Simulation summary

Crystal; Space group; Case; Theory; Result
hcp Tl; -; -; PBEsol; softest optical mode frequency at q = 0 (negative if unstable) 32.74 cm⁻¹
antifluorite Li2S; Fm-3m, cubic; under uniaxial strain of -1% in the [111] direction; PBEsol; "softest optical mode frequency at q = 0 (negative if unstable) 337.7 cm⁻¹; mean κ_lat (T = 300 K) 13.71 W/m·K; phonon thermal conductivity perpendicular to the c-axis at room temperature 13.55 W/m·K; lattice thermal conductivity in the c direction at room temperature 14.05 W/m·K; average lattice thermal conductivity of the isotopically pure crystal at room temperature 14.31 W/m·K"
cubic antiperovskite Na3OCl; -; -; PBEsol; softest optical mode frequency at q = 0 (negative if unstable) 72.62 cm⁻¹
Li3Ge2; P4/mbm, tetragonal; -; PBE; softest optical mode frequency at q = 0 (negative if unstable) 76.23 cm⁻¹